Crystal	Symmetry	System	Theory	Remark	Result
rubidium tetrabromoaurate (RbAuBr4)	P2_1/c, #14	oxygen replacing bromine (O_Br), site 4e at 0.46 0.7 0.33	r²SCAN+rVV10 with HSE06 band edges	-	emission width at 300 K (hole capture at charge -1) 0.38 eV
Li4WO5	P-1	Mg on Li's site, site 1a at 0 0 0	r²SCAN with HSE06 band edges	further charges may be stable	emission width at 300 K (hole capture at charge 0) 0.74 eV
BaAl2Te4	P4/nbm, #125	fluorine replacing tellurium (F_Te)	r²SCAN+rVV10 with HSE06 band edges	-	emission width at 300 K (hole capture at charge 0) 0.54 eV
cristobalite-type boron arsenate	-	boron antisite on the arsenic site (B_As)	r²SCAN with HSE06 band edges	further charges may be stable	emission width at 300 K (hole capture at charge -2) 0.73 eV
ordered SrSe0.25S0.75	C2/m, #12	selenium vacancy defect (Vac_Se)	r²SCAN+rVV10 with HSE06 band edges	further charges may be stable	emission width at 300 K (electron capture at charge +2) 0.39 eV
Li3BO3	P21/c	Co on Li's site, site 4e at 0.01 0.23 0.48	r²SCAN with HSE06 band edges	-	emission width at 300 K (hole capture at charge 0) 0.83 eV
Tm6UO12	R-3, #148	thulium self-interstitial (Tm_i)	r²SCAN with HSE06 band edges	further charges may be stable	emission width at 300 K (hole capture at charge +2) 0.57 eV
YWN3	P21/m	Mn on W's site	r²SCAN with HSE06 band edges	further charges may be stable	emission width at 300 K (electron capture at charge 0) 0.56 eV
Ca6GaN5	P6_3/mcm, #193	calcium vacancy defect (Vac_Ca)	r²SCAN with HSE06 band edges	further charges may be stable	emission width at 300 K (electron capture at charge +3) 0.45 eV
Ba2ZnN2	I4/mmm, #139	carbon replacing nitrogen (C_N)	r²SCAN with HSE06 band edges	-	emission width at 300 K (hole capture at charge -1) 0.36 eV
Mg2BrCl3	R-3m	S on Cl's site	r²SCAN+rVV10 with HSE06 band edges	-	emission width at 300 K (electron capture at charge 0) 0.55 eV
Wadsley–Roth Nb9O21(PO4)	I-4, #82	niobium self-interstitial (Nb_i)	r²SCAN with HSE06 band edges	further charges may be stable; By its imaginary polar vibration the perfect crystal would distort at 0 K, and these numbers are for the undistorted form	emission width at 300 K (hole capture at charge +4) 0.66 eV